According to r²SCAN+U+rVV10, SrCdMn2Cl8 [P2/m] has a mean electron effective mass of 0.56 electron masses.

According to DFT (r2SCAN), Lu3Ge4 [Cmcm] has an electrons per atom (filled shells, Ge 4p) of 2.8 and a band centre from the Fermi level (filled shells, Ge 4p) of -2.95 eV.

At the DFT (r2SCAN) level, hexagonal TlGe3TaO9 [P-6c2] shows a vibrational free energy (50 K) of 70 meV/atom, a vibrational free energy (100 K) of 67 meV/atom, a vibrational free energy (200 K) of 54 meV/atom, a vibrational free energy (298 K) of 33 meV/atom, a vibrational free energy (600 K) of -64 meV/atom and a vibrational free energy (1000 K) of -248 meV/atom.

According to DFT-PBEsol, tetragonal CdZr3 [I4/mmm] has a theoretical band gap of 0.0 eV.

At the DFT (r2SCAN) level, cubic LiPd6Pt [Fm-3m] shows a plasma frequency of 5.60 eV, a rms Fermi velocity of 3.58 ×10⁵ m/s, a resistivity times mean free path of 6.60 ×10⁻¹⁶ Ω m² and a spin polarisation of current of -10 %.

At the r²SCAN with the coupling to phonons level, Ca3Pd4Ge4 [Immm] (spin-orbit: if heavy) shows a Sommerfeld coefficient γ in r2SCAN, with any correction for spin-orbit coupling of 15.24 mJ/(mol K²).

At the r²SCAN+U level, monoclinic U3F12·H2O [Cm] shows a hole mass (at 7° from the normal to the bc plane) of 32 m_e.

According to r²SCAN+SOC, rhombohedral KZrTe2 [R3m] has a density of states within about 0.4 eV of the Fermi level of 0.535 states/eV per atom.

According to DFT-PBEsol, LaPt2GaGe [I4mm] has a lowest optical phonon at the zone centre (negative if imaginary) of 28.25 cm⁻¹.

At the r²SCAN+U level, monoclinic CaCoGe2O6 [C2/c] (at 300 K) shows a lattice thermal conductivity within one 100 nm grain (a) of 3.5 W/(m K), a lattice thermal conductivity within one 100 nm grain (b) of 3.0 W/(m K) and a lattice thermal conductivity within one 100 nm grain (c) of 5.1 W/(m K).

At the DFT (r2SCAN) level, thortveitite-type Cd2V2O7 shows a bulk modulus of 95 GPa.

At the r²SCAN+U level, K4MnMo4O15 [P-3] shows a highest phonon frequency of 959 cm-1, a highest longitudinal phonon frequency at gamma of 956 cm-1, a mean phonon frequency of 343 cm-1, a Debye temperature of the mean phonon frequency of 659 K, a widest phonon gap of 287 cm-1 and a zero point energy of 63.9 meV/atom.

At the HSE06+D3 level, trigonal AgGaP2Se6 [P-31c] (+1% biaxial strain in the (0001) plane, other dimensions held) shows a theoretical band gap of 1.4 eV. Experiment gives unstrained AgGaP2Se6 (α, orthorhombic, Pbca) a band gap of 2.6 eV.

According to r²SCAN+rVV10, Pc Ag2ZnSiS4(010) on Fd-3m Si(111) has a shortest distance across of 2.29 Å.

According to hybrid DFT (HSE06), a (010) slab of orthorhombic NaUO2(BO3) [Pbcm] (O-terminated, with U beneath, from the bulk band edges) has a surface ionization energy of 7.7 eV.

According to DFT (r2SCAN), trigonal VMoGaC [P-3m1] has a unscreened plasma energy of free electrons of 4.16 eV, a least unscreened plasma energy over polarisations of 1.99 eV, a lowest plasmon of 20.91 eV, a sunlight absorbed by an opaque piece of 46 %, a daylight through a 10 nm film of 24 % and a width of hyperbolic range of 0.00 eV.

According to DFT (r2SCAN), CdZr2TeO8 [Cmmm] has an electron density of states mass of 1.8 m_e, an effective density of conduction states at 300 K of 6.3e+19 per cm³, a distance to the next conduction band of 1.82 eV, a hole mass of 1.1 m_e, a hole density of states mass of 2.8 m_e and an effective density of valence states at 300 K of 1.2e+20 per cm³.

According to DFT (r2SCAN), tetragonal MnRhIr2 [I4/mmm] has a mean interband ε2 from 800 to 2500 nm of 65.

According to DFT (r2SCAN), MnP-type NiSi has an interband ε2 (0.5 eV) of 16, an interband ε2 (0.75 eV) of 15, an interband ε2 (1 eV) of 11, an interband ε2 (1.25 eV) of 12, an interband ε2 (1.5 eV) of 15 and an interband ε2 (2 eV) of 20.

According to r²SCAN+rVV10 with HSE06 band edges, Ho on Mo's site in 2H-MoSeS [P63mc] (remark: further charges may be stable; 4f levels left out) has a transition level above valence band (0/-1) of 0.28 eV and a transition level below conduction band (0/-1) of 1.08 eV.

According to r²SCAN+rVV10 shifted to the HSE06 gap, trigonal CsNaAsCl6 [P312] has a refractive index at 589 nm (across c) of 1.97 and a refractive index at 589 nm (along c) of 1.87.

According to DFT (r2SCAN), a neutral Mg-site vacancy in monoclinic La4Mg7Ge6 [C2/m] (site 2a at 0 0 0, Mg-rich) has a formation energy of 0.4 eV.

At the r²SCAN+U level, tavorite-type LiCo(SO4)F (at 300 K) shows a median free path (heat carriers) of 18 nm, a median speed (heat carriers) of 2.9 km/s and a median lifetime (heat carriers) of 5.9 ps.

At the DFT (r2SCAN) level, MnAl [P4/mmm] (at 5 GPa) shows a net magnetic moment of 1.5 μB per atom.

According to r²SCAN+rVV10 with HSE06 band edges, R-3c Al2O3(01-12) on top of I4_1/a SrMoO4(101) has a valence offset (film less substrate) of 0.90 eV and a conduction offset (film less substrate) of 3.92 eV.

According to r²SCAN+D3(BJ), a Lu atom occupying a Ca lattice site in cubic CaSiO3 perovskite [Pm-3m] (1 in 8) (remark: doubtful) has a net spin moment of the cell of 0.000 μB and a largest spin moment on one atom of 0.000 μB.

At the PET-OMat-S (machine-learned potential) level, RuIr3 [Pm-3m] (on the lattice of FeIr3) shows a shear modulus (Hill average) of 241.9 GPa, a Young's modulus (Hill average) of 599.9 GPa, an elastic constant C11 of 623.0 GPa, an elastic constant C12 of 264.8 GPa, an elastic constant C44 of 295.9 GPa and a Poisson's ratio (Hill average) of 0.240.

At the r²SCAN+rVV10 level, the TiAl(101)–Ta2O5(111) (B-type pentoxide structure) interface (remark: this method failed its lab check) shows a work of separation of 1.68 J/m², a work of adhesion (at most twice the metal's surface energy) of 1.68 J/m² and a contact angle of 100 degrees.

At the DFT (r2SCAN) level, orthorhombic Ca4Pt3Cu [Pmm2] shows a reflectance (450 nm) of 49 %, a reflectance (550 nm) of 46 %, a reflectance (633 nm) of 49 % and a reflectance (650 nm) of 49 %.

According to PET-OMat-S (machine-learned potential), triclinic SiGeN2O [P1] has a lowest optical phonon at the zone centre (negative if imaginary) of 148.2 cm⁻¹.

At the DFT (r2SCAN) level, MgRh2Cu [P4/mmm] shows a unscreened plasma energy of free electrons of 5.88 eV, a lowest plasmon of 15.83 eV, a plasmonic quality −ε1/ε2 at 633 nm of 0.53, a sunlight absorbed by an opaque piece of 31 %, a daylight through a 10 nm film of 29 % and a width of hyperbolic range of 0.00 eV.

According to derived from AMSET without the carriers' screening of phonons (r²SCAN's bands fitted to HSE06's, with spin-orbit coupling), and from the phonons' Boltzmann equation (r²SCAN+rVV10), monoclinic CsTeSe3 [P2_1/c] has a peak figure of merit with holes at 300 K for the calculated lattice of 0.177.